DFT results

Compound; Space group; Functional; Result
MnHfC; P-62m; PBEsol; "unit-cell volume 97.83 Å³; number of formula units Z 3"
pyrite-type nickel disulfide; Pa-3; r2SCAN+rVV10; cell volume V (Z = 4) 181.7 Å³
SnPtY; F-43m; PBE; cell volume (12 atoms) 294.8 Å³
WMoZr2Ge4Si4; C222; PBEsol; "unit cell volume 371.6 Å³; number of atoms in the cell 24"
C14H18Br2At2N2; P-1; PET-MAD-S 1.6 (machine-learned potential); "unit cell volume 524.9 Å³; number of formula units Z 1; volume per atom 13.81 Å³"
Al4NiSi; P4/mmm; PBEsol; conventional cell volume (Z = 1) 97.40 Å³
InSb2Se; P-1; r²SCAN; "volume of the unit cell 277.9 Å³; number of atoms in the cell 8"
AlIn3Sb3P; Pmm2; PBE; "volume of the unit cell (8 atoms) 255.1 Å³; volume per atom 31.89 Å³"
AgCuZrS3; Cmcm; PBEsol; "cell volume V 422.8 Å³; number of atoms in the cell 24; volume per atom 17.62 Å³"
SnZnSc4O; Cmcm; r²SCAN; unit cell volume (Z = 4) 542.1 Å³
cubic tantalum mononitride; -; AM05; cell volume (8 atoms) 83.57 Å³
CuNiAl2; Fm-3m; PBE; "unit cell volume 202.4 Å³; number of formula units Z 4"
Al4TeSeP2; Fmm2; PBEsol; "cell volume V 665.8 Å³; number of formula units Z 4"
AlInPSb; P3m1; PBEsol; "volume of the unit cell 107.8 Å³; number of atoms in the cell 4"
GaAl3As2Bi2; Cm; vdW-DF2; "volume of the conventional unit cell 486.3 Å³; number of formula units Z 2"
A15-type V3Ge; -; PBEsol; "volume of the conventional unit cell (Z = 2) 104.2 Å³; volume per atom 13.02 Å³"